DFT results

Q: What does r2SCAN give for IrHgS4 (P2/m)?
A: The unit cell volume (6 atoms) is 118.1 Å³ and the volume per atom is 19.68 Å³.

Task: estimate the r2SCAN+U result for CuCa<sub>2</sub>TeO<sub>6</sub> (P2<sub>1</sub>/c).
Answer: unit cell volume (Z = 2) 235.2 Å³

Task: estimate the PBE0 result for Sn<sub>3</sub>Ge<sub>3</sub>Se<sub>2</sub>Te<sub>4</sub> (Cm).
Answer: volume of the conventional unit cell 695.8 Å³ and number of atoms in the cell 24

Q: What does r2SCAN+rVV10 give for chalcopyrite GaLiSe<sub>2</sub>?
A: The unit cell volume is 367.5 Å³, the number of formula units Z is 4 and the volume per atom is 22.97 Å³.

Task: estimate the r2SCAN result for Zr<sub>2</sub>GePS<sub>2</sub> (P-4m2).
Answer: unit cell volume 104.6 Å³, number of formula units Z 1 and volume per atom 17.44 Å³

Task: estimate the PBEsol result for Sr3RuO6 (C2/m).
Answer: volume of the conventional unit cell (20 atoms) 288.8 Å³

Task: estimate the r2SCAN result for BaPtP (P21/c).
Answer: conventional cell volume 302.3 Å³, number of formula units Z 4 and volume per atom 25.19 Å³

Q: What does PBEsol give for AuRa<sub>2</sub>O<sub>3</sub> (Immm)?
A: The unit cell volume (Z = 2) is 231.1 Å³.

Q: What does r2SCAN give for PdMoZr<sub>2</sub> (P4/mmm)?
A: The unit cell volume (4 atoms) is 74.12 Å³.

Task: estimate the r2SCAN result for GdYN2 (R-3m).
Answer: cell volume V (hexagonal axes, 12 atoms) 180.4 Å³ and volume per atom 15.03 Å³

Task: estimate the PBEsol result for ferroelectric orthorhombic ZrO<sub>2</sub>.
Answer: unit cell volume (Z = 4) 134.8 Å³

Q: What does r2SCAN give for MgCu2Ag (Pmmn)?
A: The unit cell volume (8 atoms) is 115.8 Å³.

Q: What does PBE give for AlZrHfN<sub>3</sub> (P3m1)?
A: The unit cell volume is 65.51 Å³ and the number of atoms in the cell is 6.

Task: estimate the r2SCAN+rVV10 result for Zn<sub>4</sub>NaP<sub>3</sub> (P4/mmm).
Answer: volume of the conventional unit cell 149.8 Å³ and number of atoms in the cell 8

Task: estimate the r2SCAN+rVV10 result for Y2W2O7 (Cm).
Answer: unit-cell volume (44 atoms) 524.5 Å³ and volume per atom 11.92 Å³

Q: What does PBE give for Al<sub>2</sub>CuNi (P4/mmm)?
A: The unit cell volume is 50.81 Å³ and the number of formula units Z is 1.

Task: estimate the r2SCAN result for ZrCaO<sub>3</sub> (R3c).
Answer: unit cell volume (hexagonal axes, Z = 6) 397.5 Å³ and volume per atom 13.25 Å³

Task: estimate the HSE06+D3 result for COS (R3m).
Answer: unit cell volume (hexagonal axes, Z = 3) 205.9 Å³

Task: estimate the rev-vdW-DF2 result for Sc<sub>2</sub>Ge<sub>2</sub>Te<sub>5</sub> (P-3m1).
Answer: volume of the unit cell (Z = 1) 256.8 Å³

Q: What does RPBE give for In<sub>4</sub>Pt (Im-3m)?
A: The unit cell volume is 270.9 Å³, the number of atoms in the cell is 10 and the volume per atom is 27.09 Å³.

Q: What does HSE06+D3 give for GaMgCsTe<sub>3</sub> (Cmcm)?
A: The volume of the unit cell (Z = 4) is 779.5 Å³.

Q: What does r2SCAN+D4 give for WMoSe4 (P-6m2)?
A: The unit-cell volume is 135.6 Å³ and the number of formula units Z is 1.

Task: estimate the HSE06 result for Sn<sub>2</sub>Cu<sub>2</sub>Y (P4/nmm).
Answer: unit cell volume 204.6 Å³ and number of atoms in the cell 10

Task: estimate the r2SCAN+rVV10 result for Ca<sub>5</sub>SrSe<sub>6</sub> (C2/m).
Answer: volume of the unit cell 637.2 Å³, number of atoms in the cell 24 and volume per atom 26.55 Å³